Q: What does r2SCAN+rVV10 give for ordered La3In0.5Ga0.5 (P4/mmm, tetragonal)?
A: The volume is 31 Å³ per atom.

Task: estimate the PBE result for AlTiN2 (P4/nmm, tetragonal) (using the ScAlN2 cell parameters).
Answer: calculated band gap 0.0 eV

Q: What does HSE06 give for ScBiAl2O6 (R32)?
A: The calculated band gap is 3.6 eV.

Q: What does r2SCAN give for ThMg2Sn2 (P4/mmm)?
A: The energy of formation is -0.3 eV per atom.